Simulation summary

Crystal & Space group & Method & Remark & Result \\
\hline
orthorhombic Ti5Co6Cu & #71 & PBEsol & - & volume of the unit cell 293.2 Å³; number of atoms in the cell 24; volume per atom 12.22 Å³ \\
cubic LaScO3 & - & SevenNet-0 (machine-learned potential) & - & volume of the unit cell (Z = 1) 67.77 Å³ \\
rhombohedral Mn3Ag3O4 & #166 & HSE06 & not the ground state & volume of the unit cell (hexagonal axes, 30 atoms) 538.8 Å³ \\
tetragonal La2Rh4NiPtB2 & #139 & r²SCAN & - & volume of the unit cell (20 atoms) 306.9 Å³ \\
monoclinic ZrTaSe4 & #10 & r²SCAN & - & volume of the unit cell (6 atoms) 149.0 Å³ \\
cubic MgYCu2 & #225 & PBEsol & - & volume of the unit cell (Z = 4) 282.2 Å³ \\
tetragonal K2WBr5Cl & #107 & r²SCAN & - & volume of the unit cell (Z = 2) 545.1 Å³ \\
Cs2MgSnTe4 & I-42m & TPSS & - & volume of the unit cell 648.9 Å³; number of formula units Z 2; volume per atom 40.55 Å³ \\